{"formula": "BaGaAlSe4", "sg": "P4/nbm", "case": "-0.75% biaxial strain in the (001) plane", "xc": "rVV10", "remark": "without LO-TO splitting", "highest-frequency Γ mode without LO–TO splitting [1/cm]": 368}
{"formula": "K3LiAs2O7", "sg": "C2221", "xc": "DFT-r2SCAN", "O 2p PDOS per atom integrated over occupied states": 5.1, "occupied O 2p band center relative to the valence band maximum [eV]": -1.61}
{"formula": "Cs2NaFe(CN)6", "sg": "P2_1/c, #14", "xc": "DFT-r2SCAN", "Cs 5p PDOS per atom integrated over occupied states": 6.0, "occupied Cs 5p band center relative to the valence band maximum [eV]": -6.92, "Fe 3d PDOS per atom integrated over occupied states": 6.6, "occupied Fe 3d band center relative to the valence band maximum [eV]": -2.21, "C 2p PDOS per atom integrated over occupied states": 2.5, "occupied C 2p band center relative to the valence band maximum [eV]": -3.42}
{"formula": "KH3Cu2Se2O10", "sg": "C2/m", "case": "neutral H vacancy (2-fold site), 36-atom cell", "xc": "DFT (LDA)", "remark": "doubtful", "net magnetic moment of the simulation cell (spin only) [μB]": 0.000, "maximum atom-resolved spin moment [μB]": 0.000}
{"formula": "RbCuNpSe3", "sg": "Cmcm", "xc": "DFT-HSE06", "theoretical E_gap [eV]": 1.89}
{"formula": "Ir3Se2Te4", "sg": "C2/m, #12", "case": "(110)-oriented surface, 15.4 Å thick layer", "xc": "DFT-r2SCAN", "electron work function [eV]": 5.15}
{"formula": "NbP2S8", "sg": "P-4n2, #118", "xc": "DFT-r2SCAN", "in-plane (ab) hole effective mass [m_e]": 30, "mh* along c [m_e]": 1.5}
{"formula": "C12H32Cl2CuN4O8", "sg": "P-1, #2", "xc": "r2SCAN+rVV10", "bulk modulus K [GPa]": 13}
{"formula": "HfRhCuGa", "sg": "F-43m, #216", "xc": "DFT-r2SCAN", "real part of the dielectric function at 633 nm": 0.93, "ε″(633 nm)": 12}
{"formula": "BaMgGa3", "sg": "I-4m2, #119", "xc": "DFT-r2SCAN", "density of electronic states g(E) within roughly 0.2 eV on either side of the Fermi level [states/eV per atom]": 0.342, "Hill-averaged shear modulus GH [GPa]": 33.88, "VRH-averaged elastic modulus E [GPa]": 82.04, "C11 [GPa]": 79.66, "C12 [GPa]": 33.27, "C13 [GPa]": 30.27}
{"formula": "Sr4SnS5", "sg": "R-3m, #166", "xc": "DFT-HSE06", "formation enthalpy [eV per atom]": -1.92}
{"formula": "Zr3Fe4Ge4", "sg": "Immm, #71", "xc": "r2SCAN+DMFT at 600 K with a fixed double counting", "daylight transmittance of a 10 nm film of the metal from dynamical mean-field theory [%]": 27, "Eg from paramagnetic DMFT optics [eV]": 0.0, "ratio of DMFT to DFT optical spectral weight up to 0.5 eV [%]": 103, "absorption coefficient at a wavelength of 5000 nm from dynamical mean-field theory [per μm]": 21.1, "DMFT reflectance at 5000 nm [%]": 79, "DMFT solar absorptance of a flat surface [%]": 47.4}
{"formula": "Ca2Mn2O5", "sg": "Cm", "xc": "r2SCAN+U", "first-neighbor distance r(Mn–O) [angstrom]": 1.87, "first-neighbor distance r(Ca–O) [angstrom]": 2.27}
{"formula": "Mg6Ni5Cu", "sg": "Cmmm, #65", "xc": "DFT-r2SCAN", "resistivity × MFP, worst axis [×10⁻¹⁶ Ω m²]": 12.8, "current spin polarisation P [%]": 52}
{"formula": "GaNb3(PO4)6", "sg": "R3", "xc": "DFT-r2SCAN", "V/N [A^3/atom]": 14.0}
{"formula": "Ni2HfSb", "sg": "P6_3/mmc, #194", "xc": "DFT-r2SCAN", "colour parameter L*": 74, "redness (a*)": 0.00, "b* (CIELAB color)": 3, "colour coordinate C* (CIELAB)": 3}
{"formula": "Fe13Ge3", "sg": "Pm-3m, #221", "case": "uniaxial strain ε = -3% along [111]", "xc": "PBEsol+DMFT", "largest persistent d-electron local moment in the paramagnet [μB]": 2.282, "highest instantaneous on-site magnetic moment of the d electrons [μB]": 2.554}
{"formula": "BaAu2SiTe4", "sg": "I222", "xc": "r2SCAN+rVV10", "Te-site Vzz [×10²¹ V/m²]": -41.2, "electric field gradient asymmetry η at the tellurium nucleus": 0.90}
{"formula": "amorphous La0.7Sc0.3O1.5/4H-SiC insulator-semiconductor interface", "xc": "r2SCAN with hybrid band edges", "remark": "a learned potential made the glass", "hole injection barrier [eV]": 1.825}
{"formula": "AgVTe4", "sg": "C2/m, #12", "xc": "r2SCAN+rVV10", "N_4d(EF) of Ag in states/(eV·Ag atom)": 0.025, "N_3d(EF) of V in states/(eV·V atom)": 0.33, "N_5s(EF) of Te in states/(eV·Te atom)": 0.007, "N_5p(EF) of Te in states/(eV·Te atom)": 0.20}
{"formula": "Si0.81Ba0.19O1.81 glass", "xc": "DFT-r2SCAN", "remark": "a learned potential made the glass", "low-frequency dielectric constant": 5.797}
{"formula": "BaTiO3", "sg": "P21/m", "xc": "DFT-r2SCAN", "single-axis rms displacement u_rms (Ba, 298 K) [angstrom]": 0.105, "single-axis rms displacement u_rms (Ti, 298 K) [angstrom]": 0.092, "single-axis rms displacement u_rms (O, 298 K) [angstrom]": 0.130}
{"formula": "InxGa1−xP (x = 0.5)/AlxGa1−xAs (x = 0.4375) heterostructure, pseudomorphic on GaAs(001)", "xc": "HSE06 + spin-orbit coupling", "Ec(Al0.4375Ga0.5625As) - Ec(In0.5Ga0.5P) [eV]": 0.205, "Ev(In0.5Ga0.5P) - Ev(Al0.4375Ga0.5625As) [eV]": -0.230, "theoretical band gap Eg of In0.5Ga0.5P [eV]": 1.94, "theoretical band gap Eg of Al0.4375Ga0.5625As [eV]": 1.92}
{"formula": "Ca5Cu6O12", "sg": "P2/c, #13", "case": "(001)-oriented surface, a half layer of Cu termination above O and Ca, from the bulk band edges", "xc": "DFT-r2SCAN", "surface electron affinity χ [eV]": 4.15}